First-principles data

Q: What does DFT-r2SCAN give for CaZrO3 (space group Pnma)?
A: The mean Bader atomic volume of calcium is 11.2 Å^3, the mean Bader atomic volume of zirconium is 10.0 Å^3 and the mean Bader atomic volume of oxygen is 13.0 Å^3.

Task: estimate the r2SCAN+rVV10 shifted to the HSE06 gap result for triclinic C14H9LaN2O10 (space group P-1, #2).
Answer: principal refractive index at 589 nm (25° from a) 1.58, refractive index at 589 nm for light polarized at 19° to b 2.01 and index of refraction at 589 nm for light polarized 33° from the c-axis 2.15

Q: What does DFT-r2SCAN give for cubic PtFe4Ta (space group F-43m, #216)?
A: The mean Bader atomic volume of tantalum is 13.8 Å^3, the mean Bader atomic volume of iron is 11.2 Å^3 and the mean Bader atomic volume of platinum is 19.4 Å^3.

Task: estimate the r2SCAN+rVV10 result for ZrB12(110) [Fm-3m] on a GaSb(110) [F-43m] substrate (remark: this method failed a lab check: work of separation).
Answer: ideal work of separation 1.67 J/m^2

Q: What does PBEsol0 give for orthorhombic ZnCaSrP2 (space group Cmc21, #36) ((001) in-plane biaxial strain of -2%)?
A: The calculated minimum vertical band gap is 2.409 eV.

Q: What does DFT-r2SCAN give for tetragonal Ga3CuPr (space group I4mm, #107)?
A: The DOS at the Fermi level is 0.27 per eV per atom.

Q: What does r2SCAN+U+rVV10 give for Na2MnI2Br2 (space group Cmmm)?
A: The E_above_hull is 14 meV atom⁻¹, the theoretical density is 4.00 g/cm3 and the SOC-corrected formation energy is -1.368 eV atom⁻¹.

Q: What does DFT-r2SCAN give for orthorhombic IrMgNaO4 (space group Imma, #74)?
A: The magnetization M is 0.00 μB per atom.

Task: estimate the Eliashberg theory (on r2SCAN's linear response, with PBEsol's spin-orbit correction) result for orthorhombic Sn2MgSb2 (space group Cmc21, #36).
Answer: Sommerfeld coefficient γ (r2SCAN, SOC-corrected where applicable) 3.45 mJ/(mol K²), T_c (anisotropic Eliashberg, r2SCAN, any SOC correction included) 1.1 K, electron-phonon coupling constant λ 0.62, T_c from the isotropic Eliashberg equations using r2SCAN with any SOC correction applied 1.1 K, clean-limit λ_L (r2SCAN, SOC-corrected where applicable) 139 nm and clean-limit coherence length (r2SCAN, with any SOC correction) 354 nm

Task: estimate the r2SCAN+rVV10 result for monoclinic NiBi2S5 (space group P21, #4).
Answer: calculated band gap E_g 0.00 eV

Q: What does DFT-r2SCAN give for a tetragonal GaZn2CuS4(001) slab (space group I-42m, #121) (outermost layer a half layer of Zn, subsurface 2 S, from the bulk band edges)?
A: The surface IP is 5.04 eV.

Q: What does optPBE-vdW give for monoclinic Al5InP5Sb (space group Cm, #8)?
A: The calculated width of the largest electronic gap close to E_F is 0.990 eV and the calculated HOMO-LUMO gap is 0.990 eV.